PBE run on B2 HfCo (space group Pm-3m) finished: μ_spin(Hf) = 0.05 μ_B, μ_spin(Co) = 1.06 μ_B